First-principles data

Q: What does r²SCAN+U give for NiGaVO5 in C2/c?
A: The energy by which FM order is favored over the best competing order is -6 meV per magnetic atom.

Task: estimate the r²SCAN+rVV10 result for CsMnHfAsS2 in Cmcm.
Answer: energy by which FM order is favored over the best competing order -184 meV per magnetic atom

Q: What does r2SCAN meta-GGA give for AgCr2Te3I in Ima2?
A: The energy by which FM order is favored over the best competing order is 36 meV per magnetic atom.

Task: estimate the r²SCAN+U+rVV10 result for Co2VO4 in I41/amd (remark: the magnetic order is undecided).
Answer: energy by which FM order is favored over the best competing order -26 meV per magnetic atom